Within MPB, on r2SCAN with the gap of HSE06, BiNbO4 in P2/c is found to have a minimum waveguide pitch (two guides, λ = 450 nm) of 458 nm.
CeCoH6 in R-3m was studied in r2SCAN shifted to the HSE06 gap, where its long-wavelength refractive index equals 2.35, its high-frequency relative permittivity equals 5.53, its refractive index n (λ = 589 nm) equals 2.46, its long-wavelength birefringence equals 0.046, its birefringence value (Δn) at λ = 589 nm equals 0.078 and its direct absorption onset at α = 1 μm⁻¹ equals 2.75 eV.